Calculated properties

Br6 Cs1 Rb5 in C2/m, monoclinic
functional: r2SCAN+rVV10
nearest neighbours (Rb–Br): 3.37 Å
nearest neighbours (Cs–Br): 3.54 Å